{"compound": "CuMn(PO4)2", "space_group": "P1", "method": "r2SCAN+U", "formation energy [eV/atom]": -2.0}
{"compound": "Hf2Pd9Cu", "space_group": "P4/mmm", "method": "r²SCAN", "electrons per atom (filled shells, Hf 5d)": 2.7, "band centre from the Fermi level (filled shells, Hf 5d) [eV]": -3.23, "electrons per atom (filled shells, Pd 4d)": 9.3, "band centre from the Fermi level (filled shells, Pd 4d) [eV]": -2.91, "electrons per atom (filled shells, Cu 3d)": 9.8, "band centre from the Fermi level (filled shells, Cu 3d) [eV]": -1.93}
{"compound": "MnFe4Al3", "space_group": "P4/mmm", "method": "LDA", "remark": "doubtful", "elastic constant C13 [GPa]": 162.7, "elastic constant C33 [GPa]": 337.2, "elastic constant C44 [GPa]": 168.9, "largest spin moment on one atom [μB]": 1.466, "magnetocrystalline anisotropy (positive for an easy axis) [meV/atom]": 0.026, "magnetocrystalline anisotropy per volume (positive for an easy axis) [MJ/m³]": 0.386}
{"compound": "HfLaN2(10-14) slab", "space_group": "R-3m, rhombohedral", "method": "the study of adsorption in HSE06+D4 (starting from r2SCAN's structures)", "adsorption energy of H by HSE06+D4 [eV]": -0.36, "adsorption energy of S by HSE06+D4 [eV]": -1.58, "adsorption energy of H less that of S by HSE06+D4 [eV]": 1.21}
{"compound": "ZnPb2O2BrCl", "space_group": "Cm, monoclinic", "method": "MACE-MPA-0 (machine-learned potential)", "remark": "doubtful: it includes the strain energy of another functional's geometry", "energy of mixing from Pb2ZnO2Br2 and Pb2ZnO2Cl2 in the C2/m structure [meV/atom]": 2.682}
{"compound": "SrCO3", "space_group": "P21/m", "method": "r²SCAN", "rms displacement at 298 K (Sr, a) [Å]": 0.089, "rms displacement at 298 K (Sr, b) [Å]": 0.089, "rms displacement at 298 K (Sr, c) [Å]": 0.101, "rms displacement at 298 K (C, a) [Å]": 0.091, "rms displacement at 298 K (C, b) [Å]": 0.087, "rms displacement at 298 K (C, c) [Å]": 0.100}
{"compound": "Ni2Mn", "space_group": "Immm, orthorhombic", "method": "GGA-PBEsol", "remark": "not the ground state", "density [g/cm³]": 9.082, "mean distance to the nearest neighbour [Å]": 2.453, "lattice constant a [Å]": 2.459, "lattice constant b [Å]": 3.455, "lattice constant c [Å]": 7.417, "mean distance from the Mn site to its 12 nearest neighbours [Å]": 2.458}
{"compound": "C2H5Cl", "space_group": "P21/c, monoclinic", "method": "HSE", "computed band gap [eV]": 7.2}
{"compound": "Hg2Mg2STe3", "space_group": "Pm, monoclinic", "method": "r²SCAN", "electron effective mass [m_e]": 0.12}
{"compound": "Al5PtCe", "space_group": "P4/mmm, tetragonal", "method": "r²SCAN", "reflectance (450 nm) [%]": 50, "reflectance (550 nm) [%]": 53, "reflectance (633 nm) [%]": 58, "reflectance (650 nm) [%]": 57}
{"compound": "CsRbK2Cd4As4", "space_group": "C2/m", "method": "MACE-MPA-0 (machine-learned potential)", "lowest optical phonon at the zone centre (negative if imaginary) [cm⁻¹]": 34.47}
{"compound": "Pd4RhCa5", "space_group": "P4/mmm, tetragonal", "method": "r²SCAN", "states at the Fermi level per eV per atom of its element (Ca 3d)": 0.24, "states at the Fermi level per eV per atom of its element (Rh 4d)": 0.42, "states at the Fermi level per eV per atom of its element (Pd 4d)": 0.12}
{"compound": "KHoBeF6", "space_group": "P21/m", "system": "at 300 K", "method": "r²SCAN", "lattice thermal conductivity (a) [W/(m K)]": 1.2, "lattice thermal conductivity (b) [W/(m K)]": 1.6, "lattice thermal conductivity (c) [W/(m K)]": 0.97}
{"compound": "CdGe2As2", "space_group": "R-3m, rhombohedral", "method": "r2SCAN+rVV10", "volume [Å³/atom]": 21}
{"compound": "Ru3B", "space_group": "Cmcm, orthorhombic", "method": "r²SCAN", "plasma frequency [eV]": 5.05, "rms Fermi velocity [×10⁵ m/s]": 3.84, "resistivity times mean free path [×10⁻¹⁶ Ω m²]": 7.96, "lowest plasma frequency [eV]": 3.78, "highest plasma frequency [eV]": 6.60, "resistivity times mean free path along best axis [×10⁻¹⁶ Ω m²]": 5.00}
{"compound": "TaAg2NaS4", "space_group": "I-42m, tetragonal", "method": "HSE", "computed band gap [eV]": 2.1}